## cesium ytterbium chloride (Cs2YbCl4) (I4/mmm), conduction electrons
r²SCAN with spin–orbit coupling results
remark: The undoped crystal's own electrons and holes change the coefficient by 10 μV/K or more up to 10¹⁹ per cm³ at 600 K and up to 10²⁰ at 900 K, and the second set's often at heavier doping and lower temperature too. Those values hang on the gap, and on giving electrons and holes the same relaxation time. r2SCAN usually makes a gap too narrow
Seebeck coefficient at 300 K (doping 1e+18 per cm³): -373 μV/K
Seebeck coefficient at 300 K (doping 1e+19 per cm³): -194 μV/K
Seebeck coefficient at 300 K (doping 1e+20 per cm³): -60 μV/K

## Ag2SO3 (P21/c), conduction electrons
HSE06 with spin–orbit coupling results
Seebeck coefficient at 300 K (doping 1e+18 per cm³): -664 μV/K
Seebeck coefficient at 300 K (doping 1e+19 per cm³): -465 μV/K
Seebeck coefficient at 300 K (doping 1e+20 per cm³): -269 μV/K
Seebeck coefficient at 300 K (doping 1e+21 per cm³): -90 μV/K

## beta-MgAgSb (P4/nmm), valence-band holes
HSE06 with spin–orbit coupling results
Seebeck coefficient at 300 K (doping 1e+18 per cm³): 7 μV/K
Seebeck coefficient at 300 K (doping 1e+19 per cm³): 7 μV/K
Seebeck coefficient at 300 K (doping 1e+20 per cm³): 8 μV/K
Seebeck coefficient at 300 K (doping 1e+21 per cm³): 7 μV/K

## ZnHfO3 (R-3c), electrons
HSE06 with spin–orbit coupling results
Seebeck coefficient at 300 K (doping 1e+18 per cm³): -378 μV/K
Seebeck coefficient at 300 K (doping 1e+19 per cm³): -190 μV/K
Seebeck coefficient at 300 K (doping 1e+20 per cm³): -58 μV/K